At the r²SCAN level, marcasite-type iron diselenide [Pnnm, no. 58] shows a r²SCAN energy gap without spin-orbit interaction of 0.79 eV. In experiments on it, the band gap is 0.9 eV. At the r²SCAN level, trigonal NiAuSi2 [P-3m1, no. 164] shows a heat of formation of -0.20 eV per atom. At the r²SCAN level, Pd4BiSb [C2/m] shows an interband part of Im ε(ω) at a photon energy of 3 eV of 12 and an interband part of Im ε(ω) at a photon energy of 5 eV of 7.9. According to r²SCAN, trigonal Ra3CaAm2O9 [P-3m1, no. 164] has a convex hull distance ΔE_hull of 0.0 meV atom⁻¹, a cohesion energy of 5.36 eV per atom, a density ρ of 8.91 g/cm3 and a formation energy per atom including spin-orbit coupling of -3.003 eV per atom. According to r²SCAN, orthorhombic Ca3ZnO4 [Cmmm, no. 65] has a band gap pressure coefficient of 56.1 meV/GPa, a calculated change in band gap per unit volumetric strain of -7.10 eV, a calculated volume deformation potential of the minimum direct band gap of -7.84 eV and a bulk modulus of 127 GPa. According to AMSET without the carriers' screening of phonons (r2SCAN's bands fitted to HSE06's, with spin-orbit coupling), orthorhombic Ge2SeS [Pmc2_1, no. 26] has a POP share of the total hole scattering rate at 600 K (pure crystal) of 86 %, a p-type power factor anisotropy at 600 K (AMSET, best-axis peak over worst-axis value at the same doping) of 3.0, a (S²σ)_max for hole doping along the highest-PF axis (AMSET, T = 600 K) of 21.5 μW/(cm K²), an electrical conductivity σ computed with AMSET for 10¹⁹ cm⁻³ hole doping at 600 K of 19 S/cm and a μ_h (p = 10¹⁹ cm⁻³, 600 K, AMSET) of 12 cm² V⁻¹ s⁻¹. At the r2SCAN+rVV10 with HSE06 band edges level, ScNiSb (110) [F-43m] deposited on GeSe (001) [Pnma] shows a valence-band offset (ScNiSb minus GeSe) of 0.04 eV and a conduction-band offset (ScNiSb minus GeSe) of -0.93 eV. According to r²SCAN, orthorhombic Na2MgAlF7 [Imma, no. 74] has a CBM effective mass of 0.58 m₀. According to r2SCAN+rVV10, monoclinic SnBi2 [C2/m, no. 12] has an interband part of Im ε(ω) at a photon energy of 0.5 eV of 186, an interband part of Im ε(ω) at a photon energy of 0.75 eV of 110, an interband part of Im ε(ω) at a photon energy of 1 eV of 44, an interband part of Im ε(ω) at a photon energy of 1.25 eV of 21, an interband part of Im ε(ω) at a photon energy of 1.5 eV of 12 and an interband part of Im ε(ω) at a photon energy of 2 eV of 4.7. According to r²SCAN, Sc3TiPt4 [I4/mmm] has a hyperbolic bandwidth of 0.00 eV and a ⟨ε_2^inter⟩ (800–2500 nm) of 27. According to HSE06 with spin–orbit coupling, AgCdAlTe3 [Cm] has an intrinsic electrical conductivity in the most conductive direction divided by the relaxation time at 600 K of 3.7e-05 ×10¹⁸ per Ω m s, an intrinsic electrical conductivity in the most conductive direction divided by the relaxation time at 900 K of 0.0042 ×10¹⁸ per Ω m s, an undoped electrical conductivity normalised by relaxation time τ (second principal axis, 600 K) of 1.9e-05 ×10¹⁸ per Ω m s, an undoped electrical conductivity normalised by relaxation time τ (second principal axis, 900 K) of 0.0017 ×10¹⁸ per Ω m s, an intrinsic conductivity per relaxation time σ/τ at 600 K along the least conductive axis of 1.4e-05 ×10¹⁸ per Ω m s and an intrinsic conductivity per relaxation time σ/τ at 900 K along the least conductive axis of 0.0012 ×10¹⁸ per Ω m s. At the Tersoff (force field) level, GeSi7 [Cm] (-1.6% biaxial strain in the (001) plane) shows a volume per atom of 19.9 A^3/atom. At the r2SCAN shifted to the HSE06 gap level, hexagonal HfV4S8 [P6_3/mmc, no. 194] shows a n(E ⊥ c) at 589 nm of 3.74 and a refractive index n in the crystallographic c direction at λ = 589 nm of 3.37. At the r2SCAN with spin–orbit coupling level, hole-type charge carriers in trigonal BaSrZn2O2Te2 [P3m1, no. 156] shows a highest power factor normalised by the relaxation time at 300 K of 5.2 ×10¹⁰ W/(m K² s), a highest power factor normalised by the relaxation time at 600 K of 12 ×10¹⁰ W/(m K² s) and a highest power factor normalised by the relaxation time at 900 K of 18 ×10¹⁰ W/(m K² s). According to r²SCAN, monoclinic Zn3Ga10GeAs14 [C2, no. 5] has a volume per atom of 22.6 A^3/atom. According to r²SCAN, trigonal NdAl2Ge2 [P-3m1, no. 164] has a position of the reflectivity dip of 650 nm and a reflectivity at the dip of 41 %. According to HSE, monoclinic CeSCl [P2_1/c, no. 14] has a calculated lowest direct bandgap of 3.41 eV. At the r²SCAN level, rhombohedral ScPtAl4Ge2 [R-3m, no. 166] shows a shear modulus of 57.4 GPa, a modulus of elasticity of 144 GPa, a Poisson's coefficient ν of 0.25, a density ρ of 5.52 g/cm3, a bulk modulus of 96.6 GPa and a universal anisotropy of 0.16. According to r²SCAN, monoclinic BaSnO2 [P2_1/c, no. 14] has an rms vibrational amplitude of barium along a single axis at T = 298 K of 0.109 Å, an rms vibrational amplitude of tin along a single axis at T = 298 K of 0.099 Å and an rms vibrational amplitude of oxygen along a single axis at T = 298 K of 0.129 Å. At the AM05 level, orthorhombic NbMo2VSi4 [Pmm2, no. 25] shows a mean density of states in a window of roughly ±0.2 eV centred on E_F of 0.599 states/eV per atom. According to r2SCAN+rVV10, orthorhombic Rb3InAs2 [Ibam, no. 72] has a density ρ of 4.00 g/cm3, a formation energy ΔE_cp relative to the most competing phases of -15 meV atom⁻¹ and a cohesion energy of 2.46 eV per atom. At the r²SCAN level, tetragonal PaAs2 [P4/nmm, no. 129] shows a lightness (L*) of 80, an a* of -5, a CIELAB b* (+ yellow, − blue) of 4 and a C* (CIELAB color) of 6. At the r2SCAN with HSE06's shift level, non-crystalline 92ZrO2–8HfO2 (mol%) (remark: a learned potential made the glass) shows a calculated E_Tauc of 5.049 eV and a refractive index (633 nm) of 2.210. At the r²SCAN level, CaLa2Ni6 [P6/mmm] shows a bulk elastic modulus of 89 GPa.